{"compound": "Ca2AgIn", "space_group": "P4/mmm", "method": "r²SCAN+SOC", "remark": "doubtful", "average Fermi velocity [10⁵ m/s]": 5.803}
{"compound": "RhPt2Au", "space_group": "R-3m, No. 166", "method": "DFT-r2SCAN", "magnitude of the Rh spin magnetic moment with spin-orbit coupling [μ_B]": 0.89, "magnitude of the Pt spin magnetic moment with spin-orbit coupling [μ_B]": 0.26, "net spin moment with SOC [μB per formula unit]": 1.37}
{"compound": "CsEuS2", "space_group": "P63/mmc, No. 194", "method": "DFT-r2SCAN", "net magnetic moment μ [Bohr magnetons per atom]": 1.50}
{"compound": "EuHPO4", "space_group": "P21/c, No. 14", "method": "r²SCAN+U", "average europium spin moment with its induced spin polarisation included [μ_B]": 7}
{"compound": "Ni5Cu2SiB2", "space_group": "P4/mbm", "method": "DFT-r2SCAN", "absorptive part of the interband relative permittivity at 0.5 eV": 77, "absorptive part of the interband relative permittivity at 0.75 eV": 59, "absorptive part of the interband relative permittivity at 1 eV": 52, "absorptive part of the interband relative permittivity at 1.25 eV": 39, "absorptive part of the interband relative permittivity at 1.5 eV": 25, "absorptive part of the interband relative permittivity at 2 eV": 15}
{"compound": "Ba3SrMg2Si4O14", "space_group": "Cm, No. 8", "method": "DFT-r2SCAN", "remark": "signs depend on the cell's orientation", "piezoelectric coefficient e31 [C/m²]": 0.17, "piezoelectric coefficient e32 [C/m²]": -0.12, "piezoelectric coefficient e33 [C/m²]": 0.01, "piezoelectric coefficient e35 [C/m²]": 0.04}
{"compound": "AgIr2F11", "space_group": "I4/mcm, No. 140", "method": "DFT-r2SCAN", "separation of the two highest valence bands in the VBM spin channel [eV]": 0.00}
{"compound": "C10H10K2O8S2", "space_group": "P21/c", "method": "r²SCAN+rVV10", "b-axis electron effective mass [m_e]": 0.94, "electron mass parallel to the c-axis [m_e]": 1.6}
{"compound": "C2H3MnN9O", "space_group": "P21/c, No. 14", "method": "r²SCAN+rVV10", "unsigned quadrupole coupling constant (QCC) of O [MHz]": 7.26, "highest NQR transition frequency for O [MHz]": 1.98}
{"compound": "Nb3Te2", "space_group": "I4/mmm, No. 139", "method": "r²SCAN+rVV10", "Nb RMS displacement per axis at 0 K [Å]": 0.036, "Te RMS displacement per axis at 0 K [Å]": 0.036}
{"compound": "NiRhPdGa", "space_group": "F-43m", "system": "+2% biaxial strain in the (001) plane, other dimensions held", "method": "PBEsol+DMFT", "largest paramagnetic-state d-shell local moment at long times [μ_B]": 0.792, "maximum equal-time d-shell moment [μ_B]": 1.172}
{"compound": "ScS (100) on TlCl (100)", "method": "r²SCAN+rVV10", "closest atomic contact across the interface [Å]": 3.08}